Simulation summary

Lu₂TaNbSe₈ (lutetium tantalum niobium selenide) (space group P2)
functional: GGA-PBEsol
unit cell volume: 282.3 Å³
number of atoms in the cell: 12